Simulation summary

r2SCAN meta-GGA gives HfZr2TiN2 (space group Amm2) a cell volume V of 179.8 Å³, a number of formula units Z of 2 and a volume per atom of 14.99 Å³. SevenNet-l3i5 (machine-learned potential) predicts that ZrTa5 (space group P2/m) has a cell volume V (Z = 1) of 113.9 Å³. TM predicts that scandium hafnium zirconium nitride (Sc4HfZrN4) (space group #12) has a cell volume V of 280.6 Å³ and a number of atoms in the cell of 20. r2SCAN meta-GGA predicts that Zr4CO (space group P2/m) has a cell volume V of 100.1 Å³ and a number of atoms in the cell of 6. PBE0 predicts that Al5As3Sb2 (space group #160) has a cell volume V (hexagonal axes) of 761.2 Å³, a number of formula units Z of 3 and a volume per atom of 25.37 Å³. DFT (PBE) predicts that La2TeI2 (space group #164) has a cell volume V of 212.3 Å³, a number of atoms in the cell of 5 and a volume per atom of 42.47 Å³. MACE-MPA-0 (machine-learned potential) predicts that Mn4AlZn3 intermetallic (space group #139) has a cell volume V (16 atoms) of 215.5 Å³. DFT (PBE) predicts that Rb4PtGe4 (space group I-4) has a cell volume V (Z = 2) of 722.3 Å³. DFT (PBE) gives TlF (thallium fluoride) (space group #63) a cell volume V (8 atoms) of 189.7 Å³. r2SCAN+rVV10 predicts that Na2PdF5 (space group C2/c) has a cell volume V of 437.8 Å³, a number of formula units Z of 4 and a volume per atom of 13.68 Å³. DFT (PBEsol) gives indium aluminum antimonide (In3AlSb4) (space group #160) a cell volume V (hexagonal axes) of 798.3 Å³, a number of formula units Z of 3 and a volume per atom of 33.26 Å³. DFT (PBEsol) gives rutile (titanium dioxide) a cell volume V of 62.06 Å³, a number of formula units Z of 2 and a volume per atom of 10.34 Å³.